Neutral B at an interstitial site (B_i) in tetragonal Mn-Fe-Co compound MnFe5Co2 (space group I4/mmm) (32-atom cell) was studied in GGA-PBEsol, where its density of states within about 0.4 eV of the Fermi level equals 1.021 states/eV per atom, its spin polarisation near the Fermi level equals 11.93 %, its net spin moment of the cell equals 65.72 μB and its largest spin moment on one atom equals 2.412 μB.
tetragonal Sr2Zn2In4SnPb (space group P4mm) (1 + 1 superlattice) was studied in r²SCAN (remark: doubtful: the k-mesh, or the interpolation on it, may be too coarse), where its density of states within about 0.4 eV of the Fermi level equals 0.274 states/eV per atom.
Within r²SCAN, tetragonal In5BP2As4 (space group P4mm) (remark: doubtful) is found to have a density of states within about 0.4 eV of the Fermi level of 0.372 states/eV per atom.
Within mBEEF, Sc2Co3Ir3B4 (space group P6/mmm) is found to have a density of states within about 0.4 eV of the Fermi level of 0.376 states/eV per atom, a spin polarisation near the Fermi level of 25.42 % and a largest spin moment on one atom of 0.683 μB.
Within GGA-PBEsol, monoclinic titanium bismuth selenide (Ti2Bi5Se12) (space group C2/m) is found to have a density of states within about 0.4 eV of the Fermi level of 0.344 states/eV per atom, a shear modulus (Hill average) of 15.81 GPa, a Young's modulus (Hill average) of 42.37 GPa, a Poisson's ratio (Hill average) of 0.340, a longitudinal speed of sound in a polycrystal of 3.077 km/s and a transverse speed of sound in a polycrystal of 1.516 km/s.
Within r²SCAN, trigonal SnZn5Se5Te (space group P3m1) is found to have a density of states within about 0.4 eV of the Fermi level of 0.191 states/eV per atom.
Substitutional Pb on the Nb site (Pb_Nb) in monoclinic Hf-Nb-Mo compound HfNb2Mo8 (space group C2/m) (25% Pb) was studied in HSE12s+SOC, where its density of states within about 0.4 eV of the Fermi level equals 0.521 states/eV per atom.
Within BEEF-vdW, CaPd4O8 (space group R-3m) (-1.5% biaxial strain in the (0001) plane) (remark: doubtful: the average over energy may be far from the value at the Fermi level itself, and can even change the other way) is found to have a density of states within about 0.4 eV of the Fermi level of 0.814 states/eV per atom.
Zr2SiGe (space group P21/c) (2 + 2 superlattice) was studied in r²SCAN, where its density of states within about 0.4 eV of the Fermi level equals 0.287 states/eV per atom.
A neutral Si-site vacancy (V_Si) (14-fold site) in orthorhombic ZrTiGeSi3 (space group C2221) (36-atom cell) was studied in r2SCAN+rVV10, where its density of states within about 0.4 eV of the Fermi level equals 0.420 states/eV per atom.
Within BEEF-vdW, Pb substituting for Pd (next to 4 Co, 4 Fe and 4 Pd) in Fe2Co2Pd3Ni (space group P2/m) (1 in 12) is found to have a density of states within about 0.4 eV of the Fermi level of 0.965 states/eV per atom, a spin polarisation near the Fermi level of -69.24 %, a net spin moment of the cell of 42.83 μB and a largest spin moment on one atom of 2.880 μB.
Within r2SCAN+D3(BJ), substitutional I on the Se site (I_Se) (site 1 of 2) in monoclinic tantalum selenide (TaSe2) (space group Cm) (1 in 24) is found to have a density of states within about 0.4 eV of the Fermi level of 0.502 states/eV per atom.